DFT-r2SCAN run on tetragonal Al2MnCr4 (I4/mmm, no. 139) finished: maximum on-site magnetic moment = 3.39 Bohr magnetons, μ0M = 0.00 T, magnitude of the spin polarisation P at the Fermi energy = 0.00 %